We ran r²SCAN on orthorhombic Zn3Ga2Al3 in Cmcm and found that its zinc 3d density of states at the Fermi energy per eV per zinc atom is 0.013, its gallium 4s density of states at the Fermi energy per eV per gallium atom is 0.099, its gallium 4p density of states at the Fermi energy per eV per gallium atom is 0.26 and its aluminum 3p density of states at the Fermi energy per eV per aluminum atom is 0.30.